1. tetragonal TaNbTe8 [P422, #89]: r2SCAN meta-GGA lattice parameter a 6.617 Å, unit cell dimension c 6.931 Å, density 7.084 g/cm3, mean nearest-neighbor separation 2.894 Å
2. tetragonal HfSiO4 (hafnium silicate) [I41/amd, #141], defect pair of fluorine on the oxygen site and an oxygen vacancy defect: PBE0 (remark: the host may rearrange around F_O(-1)) association energy ((F_O-v_O)^- from F_O^- + v_O^0, positive means attraction) 0.19 eV, association energy ((F_O-v_O)^2- from F_O^- + v_O^-, positive means attraction) 0.38 eV, association energy ((F_O-v_O)^3- from F_O^- + v_O^2-, positive means attraction) -0.08 eV
3. Ta5As4 [I4/m]: r2SCAN meta-GGA compression modulus 138 GPa
4. tetragonal La2PtAu3Ge4 [P-4m2, #115]: r2SCAN meta-GGA real part of the dielectric function at 633 nm -1.6, optical dielectric constant (imaginary part, 633 nm) 20